Computed values

Ti₄CrMn₅ in P4/mmm by r2SCAN meta-GGA => ω_p 4.30 eV, v_F,rms 3.46 ×10⁵ m/s, resistivity–mean free path product (ρλ) 9.82 ×10⁻¹⁶ Ω m², minimum plasma energy ħω_p 3.84 eV, Drude plasma energy (maximum over directions) 4.51 eV, ρλ product along the best axis 8.53 ×10⁻¹⁶ Ω m²